Q: What does LAK give for Be1 Li4 P2 (No. 25)?
A: The calculated smallest valence-to-conduction band separation at the same k-point is 2.15 eV.

Q: What does r²SCAN give for Lu5Ni2Sb (I4/mcm)?
A: The formation enthalpy is -0.56 eV atom⁻¹.

Q: What does r²SCAN give for Sc3Au4Ga2 (Amm2)?
A: The K0 is 114 GPa.

Task: estimate the r²SCAN result for 1T-LiTiS2 (No. 164) (no spin).
Answer: crystallographic density Dx 3.11 g/cm3, cohesive energy of the solid 4.67 eV atom⁻¹ and D(EF) 0.55 per eV per atom

Q: What does r2SCAN+rVV10 give for B2 Cs2 O13 S3 (No. 14)?
A: The lowest zone-center optical phonon frequency is 26 cm^-1 and the highest phonon frequency at Γ with the non-analytical term correction is 1384 cm^-1.

Q: What does r²SCAN give for SnNbS4 (P-3m1)?
A: The formation enthalpy is -0.80 eV atom⁻¹.

Task: estimate the PBE result for rock-salt ZrN (Fm-3m).
Answer: magnetization M 0.00 μB per atom

Q: What does rev-vdW-DF2 give for F6 K1 Mg1 Rh1 (No. 33)?
A: The magnetization M is 0.00 μB per atom.